First-principles data

Crystal, Space group, System, Functional, Result
rock-salt ScN, Fm-3m, "[110] axis strained by +2.4%, remaining dimensions unchanged", PW91, electronic DOS in a window of about ±0.2 eV centered on the Fermi energy 0.019 states/eV per atom; E_strain 7.752 meV per atom; uniaxial stress σ (positive in tension) 9.226 GPa
fluorite-type PtSn2, -, "[111] axis strained by +3%, remaining dimensions unchanged", DFT (PBE), electronic DOS in a window of about ±0.2 eV centered on the Fermi energy 0.359 states/eV per atom; Fermi-surface average of v_F 8.759 10⁵ m/s
TaP (tantalum phosphide), P6_3/mmc, -, DFT (PBEsol), electronic DOS in a window of about ±0.2 eV centered on the Fermi energy 0.451 states/eV per atom
B2 MgAg, Pm-3m, pressure: 10 GPa, DFT (PBEsol), electronic DOS in a window of about ±0.2 eV centered on the Fermi energy 0.266 states/eV per atom; Fermi-surface average of v_F 13.09 10⁵ m/s; direction-averaged Drude plasma frequency 8.811 eV; ρ × λ (directional average) 8.675 10⁻¹⁶ Ω m²